Formula & Space group & Functional & Remark & Magnetic moment [μB/formula unit] \\
\hline
U$_3$O$_8$ (uranium(V,VI) oxide) & P-31m, No. 162 & TM & another spin order may be lower & 2.00 \\
NiAl$_3$O$_6$ & P1, No. 1 & r2SCAN+U & - & 1.0 \\
Nb$_2$S$_3$ & Pnnm, No. 58 & r2SCAN+rVV10 & the magnetic order is undecided & 0.00 \\
GaSbO4 & I41md & r2SCAN+rVV10 & - & 0.00 \\
Y$_3$AuZn & Cmcm, No. 63 & r²SCAN & - & 0.00 \\
double perovskite lanthanum magnesium titanate & - & r²SCAN & - & 0.00 \\
HfTi2VO8 & Pmmm & PBEsol & another spin order may be lower & 1.00 \\
K$_3$Cu$_3$Sb$_2$ & R-3m, No. 166 & r2SCAN+rVV10 & - & 0.00 \\